1. AgZnS₂O₈ [C2/m, No. 12]: r2SCAN splitting between the top valence band and the next same-spin band 0.05 eV
2. Nb₂Cs₃Cl₉ [P6₃/mmc, No. 194]: r²SCAN+rVV10 splitting between the top valence band and the next same-spin band 0.00 eV
3. NpSrTl₂S₄ [P2/m, No. 10]: r²SCAN+rVV10 splitting between the top valence band and the next same-spin band 0.36 eV
4. CsPuVI6 [P312]: r²SCAN+U+rVV10 splitting between the top valence band and the next same-spin band 0.09 eV, depth of the opposite-spin valence-band top below the VBM 0.99 eV